First-principles data

| compound | symmetry | system | method | remark | result |
|---|---|---|---|---|---|
| Zr6BeGe2 | P-62m, #189 | - | DFT-r2SCAN | - | magnetic moment per atom 0.00 μ_B/atom |
| sodium triselenide | Pnma, #62 | Br_Se defect, direct coordinates 0.02 0.25 0.65, Wyckoff symbol 4c | DFT-HSE06 | further charges may be stable | trap level Et − Ev (−/+) 0.53 eV; trap depth Ec − Et (−/+) 0.87 eV |
| 4H-SiC | P63mc | C on Si's site next to Ga on Si's site | DFT-r2SCAN | - | binding energy Eb (positive means attraction) for C_Si (q = 0) + Ga_Si (q = 0) -> (C_Si–Ga_Si) (q = 0) 0.17 eV; binding energy Eb (positive means attraction) for C_Si (q = 0) + Ga_Si (q = -1) -> (C_Si–Ga_Si) (q = -1) 0.06 eV |
| zircon-type calcium chromate | - | - | DFT-r2SCAN | - | √⟨u²⟩ per Cartesian component for Ca at 0 K 0.048 Å; √⟨u²⟩ per Cartesian component for Cr at 0 K 0.040 Å; √⟨u²⟩ per Cartesian component for O at 0 K 0.065 Å |
| CaIrVO6 | C2/c, #15 | - | DFT-r2SCAN | - | shear modulus of elasticity 49.7 GPa; elastic modulus (E) 130 GPa; Poisson's ratio ν 0.31; ρ 5.68 g cm⁻³; bulk modulus under hydrostatic loading 111 GPa; universal elastic anisotropy index 0.96 |
| Ba2Ni4Ga3Sn | P-4m2 | - | DFT-r2SCAN | metallic, and in good metals electrons carry most of the heat | Pugh's ductility index (B/G) 3.01; longitudinal wave velocity 3.51 km/s; transverse wave speed cT 1.69 km/s; Debye velocity 1.89 km/s; Debye temperature (ΘD) 208 K; minimal lattice thermal conductivity (k_min) 0.52 W/mK |
| KN3H | P1, #1 | - | DFT-HSE06 | - | theoretical band gap Eg 3.63 eV |
| SrPd4Ga2 | P42/mnm, #136 | - | DFT-r2SCAN | - | Pd 4d orbital occupancy per atom 9.4; centroid of the occupied Pd 4d PDOS (EF = 0) -2.94 eV; Ga 4s orbital occupancy per atom 1.3; centroid of the occupied Ga 4s PDOS (EF = 0) -6.60 eV; Ga 4p orbital occupancy per atom 2.1; centroid of the occupied Ga 4p PDOS (EF = 0) -3.03 eV |
| wurtz-stannite Ag2CdSiS4 | - | N_S defect, site at 0 0.39 0.87, multiplicity 2, Wyckoff letter a | r2SCAN with HSE06 band edges | - | number of singly occupied orbitals in the 0 charge state 1; number of singly occupied orbitals in the -1 charge state 0.00 |
| SnBSe3 | P1, #1 | at T = 600 K | r2SCAN+rVV10 | - | 50% thermal conductivity accumulation frequency at 100 nm grain size 28 cm-1; 90% thermal conductivity accumulation frequency at 100 nm grain size 154 cm-1 |
| Ba2LiMgAu4Zn4 | C2/m, #12 | - | vdW-DF3-opt1 | doubtful: it includes the strain energy of another functional's geometry | ΔHf -0.52 eV per atom |
| HfRh6Sn | P4/mmm, #123 | - | DFT-r2SCAN | - | bulk modulus B0 231 GPa |
| NaLiTa2O6 | R3 | 1 + 1 superlattice | DFT-PBEsol | - | static k value 48.0 |
| KLi2VCl6 | R-3, #148 | - | r2SCAN+U+rVV10 | - | effective density of states in the valence band at 300 K 4.8e+20 per cm³; energy offset ΔE to the next same-spin valence band 0.07 eV; energy separation between the spin-up and spin-down valence-band maxima 1.00 eV |
| Mg3HgSe2Te2 | R3m, #160 | - | PET-OMat-S+D3(BJ) (machine-learned potential) | - | atomic volume 29.8 Å³ per atom |
| AlGeTe3 | P-31m, #162 | - | r2SCAN+rVV10 shifted to the HSE06 gap | - | theoretical E_onset − Eg 0.22 eV; direct absorption onset at α = 10 μm⁻¹ 2.14 eV; absorption coefficient at 589 nm from direct transitions 9.1 per μm; ideal solar cell efficiency for a 0.5 μm thick absorber with direct absorption only 22.1 % |